{"formula": "Cd2STe", "sg": "Pmc21", "xc": "r2SCAN+D3(BJ)", "cell volume V [Å³]": 235.9, "number of atoms in the cell": 8}
{"formula": "zinc-blende BP", "xc": "DFT (PBE)", "unit cell volume [Å³]": 93.99, "number of atoms in the cell": 8}